{"formula": "Cd2Si2As3P", "sg": "C2, No. 5", "xc": "r²SCAN+D4", "unit cell volume (16 atoms) [Å³]": 367.4}
{"formula": "InBrCl2", "sg": "P1, No. 1", "xc": "LDA", "unit cell volume (8 atoms) [Å³]": 212.7}
{"formula": "scandium cobalt indium germanide (Sc3CoIn3Ge2)", "sg": "P-62m, No. 189", "xc": "PBEsol", "unit cell volume [Å³]": 168.6, "number of atoms in the cell": 9}
{"formula": "CaAlO2", "sg": "P1", "xc": "r²SCAN", "unit cell volume (76 atoms) [Å³]": 962.9}